First-principles data

r²SCAN run on intermetallic Ta3Ru5 (Cmmm) finished: average Bader charge of Ta = 1.36 e, average Bader charge of Ru = -0.82 e